Calculated properties

Mg4Pd2PtAg (space group R-3m) was studied in r2SCAN, where its mean Bader atomic volume of magnesium equals 5.5 Å^3, its mean Bader atomic volume of palladium equals 25.9 Å^3, its mean Bader atomic volume of platinum equals 30.1 Å^3 and its mean Bader atomic volume of silver equals 25.3 Å^3.
Na3Ba3As2P (space group P-62m) was studied in r2SCAN+rVV10, where its mean Bader atomic volume of sodium equals 10.7 Å^3, its mean Bader atomic volume of barium equals 30.4 Å^3, its mean Bader atomic volume of arsenic equals 45.6 Å^3 and its mean Bader atomic volume of phosphorus equals 49.2 Å^3.
Within r2SCAN, PdAuSb (space group I4mm) is found to have a mean Bader atomic volume of palladium of 17.1 Å^3, a mean Bader atomic volume of gold of 20.0 Å^3 and a mean Bader atomic volume of antimony of 19.1 Å^3.
Within r2SCAN, Ti8Cu3Ag (space group P4/mmm) is found to have a mean Bader atomic volume of titanium of 13.3 Å^3, a mean Bader atomic volume of copper of 18.1 Å^3 and a mean Bader atomic volume of silver of 21.9 Å^3.